Formula  Space group  Functional  Result
Ir4Rh  R-3m  PET-OMat-S (machine-learned potential)  unit cell volume (hexagonal axes) 216.2 Å³; number of formula units Z 3
SnZnO2 (tin zinc oxide)  P4mm  r2SCAN+D3(BJ)  cell volume V 67.17 Å³; number of atoms in the cell 4
YMgAg  P-62m  DFT-r2SCAN  unit cell volume (Z = 3) 211.3 Å³; volume per atom 23.48 Å³
Sr2GdBiO6  P21/c  DFT-r2SCAN  conventional cell volume (Z = 2) 302.6 Å³
zincblende SZn  -  vdW-DF-C09  unit cell volume 159.1 Å³; number of formula units Z 4; volume per atom 19.88 Å³
Ba3S2Se4Sr3  C2  DFT-r2SCAN  cell volume V 782.4 Å³; number of atoms in the cell 24
GdFeSi  P4/nmm  DFT-PBE  volume of the unit cell (6 atoms) 108.7 Å³
CsNa2S2Se2Ta  Fmm2  MACE-MPA-0 (machine-learned potential)  cell volume V 1040 Å³; number of atoms in the cell 32